- YSc2MgN (space group P4/mmm): r²SCAN unscreened plasma energy of free electrons 2.00 eV, least unscreened plasma energy over polarisations 1.83 eV, lowest plasmon 12.05 eV, sunlight absorbed by an opaque piece 54 %, daylight through a 10 nm film 31 %, width of hyperbolic range 0.00 eV
- Hf2CaN3 (space group Immm): r²SCAN unscreened plasma energy of free electrons 3.06 eV, least unscreened plasma energy over polarisations 2.52 eV, lowest plasmon 13.10 eV, interband onset 0.34 eV, sunlight absorbed by an opaque piece 69 %, daylight through a 10 nm film 67 %
- Zn3V (space group P4/mmm): r²SCAN unscreened plasma energy of free electrons 3.25 eV, least unscreened plasma energy over polarisations 2.77 eV, lowest plasmon 14.55 eV, sunlight absorbed by an opaque piece 48 %, daylight through a 10 nm film 23 %, width of hyperbolic range 0.00 eV
- Co2TmGe2 (space group I4/mmm): r²SCAN unscreened plasma energy of free electrons 3.13 eV, least unscreened plasma energy over polarisations 3.03 eV, lowest plasmon 17.40 eV, plasmonic quality −ε1/ε2 at 633 nm 0.01, sunlight absorbed by an opaque piece 47 %, daylight through a 10 nm film 35 %